Simulation summary

Q: What does DFT-LDA give for Hf₂WTiO₈ [#44] (remark: another spin order may be lower)?
A: The magnetic moment is 1.63 μB per formula unit.